Within r2SCAN meta-GGA, ScFe2Si2 (space group Pbcm) (element: Fe) is found to have an electric field gradient V_zz at the Fe site of -4.72 10²¹ V/m² and a η_Q(Fe) of 0.24.